First-principles data

[r2SCAN+U] Ni3KTeO8 in R-3: formation energy = -1.18 eV per atom